compound  symmetry  system  theory  oxygen adsorption energy predicted by a machine-learning interatomic potential on a structure optimised by the potential rather than by DFT [eV]
Zr₉Ta₇N₂₄  R3̄  (404̄1) surface plane, slab: large  learned potential, on a structure that it relaxed and DFT didn't  1.53